crystal	symmetry	theory	result
Hf2Zr4Ti	C2/m	r2SCAN meta-GGA	elastic tensor component C44 51.2 GPa; elastic tensor component C55 34.7 GPa; elastic tensor component C66 26.6 GPa; elastic tensor component C15 -8.9 GPa; elastic tensor component C25 -14.1 GPa; elastic tensor component C35 20.2 GPa
szmikite (MnSO4·H2O)	-	r2SCAN+U	elastic tensor component C46 4.1 GPa
Cu2NiAsS4	I-42m	r2SCAN meta-GGA	elastic tensor component C11 114 GPa; elastic tensor component C12 64.1 GPa; elastic tensor component C13 62.5 GPa; elastic tensor component C33 97.5 GPa; elastic tensor component C44 31.0 GPa; elastic tensor component C66 38.9 GPa
Rb2NiF6	Fm-3m	r2SCAN+U	elastic tensor component C11 34.9 GPa; elastic tensor component C12 15.8 GPa; elastic tensor component C44 10.8 GPa
NaLuP2S6	P-1	r2SCAN meta-GGA	elastic tensor component C11 52.5 GPa; elastic tensor component C12 14.8 GPa; elastic tensor component C13 19.6 GPa; elastic tensor component C22 57.7 GPa; elastic tensor component C23 19.6 GPa; elastic tensor component C33 36.3 GPa
Y3Mg7Ru	P63/mmc	r2SCAN meta-GGA	elastic tensor component C11 75.3 GPa; elastic tensor component C12 30.4 GPa; elastic tensor component C13 24.0 GPa; elastic tensor component C33 88.8 GPa; elastic tensor component C44 25.0 GPa
Ag3Zn2	I4/mmm	r2SCAN meta-GGA	elastic tensor component C11 139 GPa; elastic tensor component C12 80.3 GPa; elastic tensor component C13 104 GPa; elastic tensor component C33 105 GPa; elastic tensor component C44 59.5 GPa; elastic tensor component C66 32.7 GPa
C11H14Cl2O	P21	r2SCAN+rVV10	elastic tensor component C46 -1.1 GPa
Mn3O4F2	P-1	r2SCAN+U	elastic tensor component C11 270 GPa; elastic tensor component C12 137 GPa; elastic tensor component C13 130 GPa; elastic tensor component C22 251 GPa; elastic tensor component C23 111 GPa; elastic tensor component C33 329 GPa
HfTi2N4	Cmcm	r2SCAN meta-GGA	elastic tensor component C44 170 GPa; elastic tensor component C55 133 GPa; elastic tensor component C66 185 GPa
wurtzite-derived Zn3MoN4	-	r2SCAN meta-GGA	elastic tensor component C11 252 GPa; elastic tensor component C12 123 GPa; elastic tensor component C13 106 GPa; elastic tensor component C22 249 GPa; elastic tensor component C23 106 GPa; elastic tensor component C33 273 GPa
La3Pd3Zn8	Immm	r2SCAN meta-GGA	elastic tensor component C44 23.1 GPa; elastic tensor component C55 37.3 GPa; elastic tensor component C66 38.3 GPa